DFT results

- tetragonal Fe5GeB2 (I4/mcm, No. 140): r²SCAN calculated density 7.56 g/cm³, E_compound − E_competing phases 37 meV atom⁻¹, E_coh per atom 5.10 eV atom⁻¹, density of states at the Fermi level 0.47 per eV per atom
- tetragonal LaSeF: r²SCAN electron effective mass 0.49 m_0